| crystal | space group | functional | cell volume [Å³] | number of formula units Z |
|---|---|---|---|---|
| Cd2SSe | P3m1 | Stillinger-Weber (force field) | 104.9 | 1 |